{"compound": "hexagonal ScCo₆Sn₆", "space_group": "No. 191", "method": "DFT (r2SCAN)", "unit cell volume [Å³]": 212.0, "number of atoms in the cell": 13}
{"compound": "rhombohedral Ba₂Mg(NH₂)₆", "space_group": "No. 148", "method": "DFT (r2SCAN)", "unit-cell volume (hexagonal axes) [Å³]": 638.2, "number of atoms in the cell": 63, "volume per atom [Å³]": 10.13}
{"compound": "SC16 aluminum arsenide", "method": "DFT-PBEsol", "cell volume [Å³]": 335.2, "number of atoms in the cell": 16}
{"compound": "tetragonal PtNiIrAl₃", "space_group": "No. 99", "method": "DFT (r2SCAN)", "cell volume V [Å³]": 79.25, "number of formula units Z": 1, "volume per atom [Å³]": 13.21}
{"compound": "SnGeP2", "space_group": "I-42d", "method": "hybrid DFT (HSE06)", "unit cell volume (16 atoms) [Å³]": 360.5, "volume per atom [Å³]": 22.53}
{"compound": "Hf2NbMoSi4", "space_group": "Pmmm", "method": "DFT-PBE", "unit cell volume [Å³]": 131.1, "number of formula units Z": 1}
{"compound": "Se2Br3Cl", "space_group": "R3", "method": "r²SCAN+D4", "conventional cell volume (hexagonal axes, 54 atoms) [Å³]": 1718}
{"compound": "K2I3Br", "space_group": "C2/m", "method": "DFT (r2SCAN)", "unit cell volume (12 atoms) [Å³]": 577.8}
{"compound": "V3Zn", "space_group": "Cmmm", "method": "DFT (r2SCAN)", "unit cell volume (Z = 2) [Å³]": 107.0}
{"compound": "tetragonal Sc₅Ni₁₅B", "space_group": "No. 123", "method": "DFT-PBE", "cell volume V (21 atoms) [Å³]": 261.9, "volume per atom [Å³]": 12.47}
{"compound": "monoclinic Mg₃CdSe₄", "space_group": "No. 8", "method": "PET-OMAD-S (machine-learned potential)", "unit-cell volume [Å³]": 426.5, "number of formula units Z": 2}
{"compound": "orthorhombic Ba₂ZnAs₂", "space_group": "No. 72", "method": "r²SCAN+rVV10", "unit-cell volume [Å³]": 604.0, "number of atoms in the cell": 20}